DFT results

r²SCAN run on Pd3AuSn2 (P-3m1) finished: permittivity at 633 nm (ε1) = -7.1, permittivity at 633 nm (ε2) = 12
r²SCAN+rVV10 run on Ba8Cu3In4N5 (Immm) finished: permittivity at 633 nm (ε1) = 7.1, permittivity at 633 nm (ε2) = 11
r²SCAN run on ordered NbW1.5Mo0.5 (Cmmm) finished: permittivity at 633 nm (ε1) = -4.3, permittivity at 633 nm (ε2) = 24
r²SCAN run on SmPt2Ge2 (P4/nmm) finished: permittivity at 633 nm (ε1) = -4.5, permittivity at 633 nm (ε2) = 13
r²SCAN run on ZnGaAl (I4mm) finished: permittivity at 633 nm (ε1) = -49, permittivity at 633 nm (ε2) = 35
r²SCAN run on Pd3PtIn2 (Cmmm) finished: permittivity at 633 nm (ε1) = -6.4, permittivity at 633 nm (ε2) = 20
r²SCAN run on TiTaMoRu (P4mm) finished: permittivity at 633 nm (ε1) = 2.1, permittivity at 633 nm (ε2) = 35
r²SCAN+rVV10 run on FrInTe (Cmcm) finished: permittivity at 633 nm (ε1) = 7.1, permittivity at 633 nm (ε2) = 1.5
r²SCAN run on MgPd6As2 (C2/m) finished: permittivity at 633 nm (ε1) = -4.2, permittivity at 633 nm (ε2) = 13
r²SCAN run on FeRhIr (I4mm) finished: permittivity at 633 nm (ε1) = -21, permittivity at 633 nm (ε2) = 39
r²SCAN run on NdFe2Si2 (I4/mmm) finished: permittivity at 633 nm (ε1) = 2.1, permittivity at 633 nm (ε2) = 14
r²SCAN run on Y2Ru3Si5 (Ibam) finished: permittivity at 633 nm (ε1) = 8.6, permittivity at 633 nm (ε2) = 15
r²SCAN run on Mg6AgGa5 (Cmmm) finished: permittivity at 633 nm (ε1) = -16, permittivity at 633 nm (ε2) = 12
r²SCAN run on LaYRh4Ge4 (P4/mmm) finished: permittivity at 633 nm (ε1) = 1.2, permittivity at 633 nm (ε2) = 16
r²SCAN run on ScNb3Sn2C2 (P3m1) finished: permittivity at 633 nm (ε1) = 2.1, permittivity at 633 nm (ε2) = 19
r²SCAN run on Ru2GaGe (Fm-3m) finished: permittivity at 633 nm (ε1) = 7.1, permittivity at 633 nm (ε2) = 7.8
r²SCAN run on CaNiRu (Imma) finished: permittivity at 633 nm (ε1) = -8.0, permittivity at 633 nm (ε2) = 22
r²SCAN run on LaZn (Pnma) finished: permittivity at 633 nm (ε1) = -10, permittivity at 633 nm (ε2) = 21
r²SCAN run on Ti7TaC8 (Fm-3m) finished: permittivity at 633 nm (ε1) = 9.0, permittivity at 633 nm (ε2) = 17
r²SCAN run on Ti2NbN (R-3m) finished: permittivity at 633 nm (ε1) = 2.4, permittivity at 633 nm (ε2) = 20
r²SCAN run on TiPt3 (Pmmn) finished: permittivity at 633 nm (ε1) = 15, permittivity at 633 nm (ε2) = 30
r²SCAN+rVV10 run on Ni2Te3Se (C2/m) finished: permittivity at 633 nm (ε1) = -11, permittivity at 633 nm (ε2) = 23
r²SCAN run on Ti2V2Pd (I4/mmm) finished: permittivity at 633 nm (ε1) = -6.5, permittivity at 633 nm (ε2) = 26
r²SCAN run on MoPd2Au (P4/mmm) finished: permittivity at 633 nm (ε1) = -1.4, permittivity at 633 nm (ε2) = 22
r²SCAN run on Ta2NiRu (I4/mmm) finished: permittivity at 633 nm (ε1) = 0.67, permittivity at 633 nm (ε2) = 30
r²SCAN run on YZnIn (P-6m2) finished: permittivity at 633 nm (ε1) = 0.14, permittivity at 633 nm (ε2) = 12
r²SCAN run on Sc2AgZn16 (R3m) finished: permittivity at 633 nm (ε1) = 1.8, permittivity at 633 nm (ε2) = 23
r²SCAN run on Ag4Au3Sn2 (C2/m) finished: permittivity at 633 nm (ε1) = -20, permittivity at 633 nm (ε2) = 14
r²SCAN run on IrCuZn4 (Cmcm) finished: permittivity at 633 nm (ε1) = -0.39, permittivity at 633 nm (ε2) = 23
r²SCAN run on Hf3TaAl2C2 (P3m1) finished: permittivity at 633 nm (ε1) = 3.1, permittivity at 633 nm (ε2) = 15
r²SCAN run on Mg2RhZn6 (P42/mnm) finished: permittivity at 633 nm (ε1) = -15, permittivity at 633 nm (ε2) = 22
r²SCAN run on HfMo2Al2 (P4/mbm) finished: permittivity at 633 nm (ε1) = 13, permittivity at 633 nm (ε2) = 17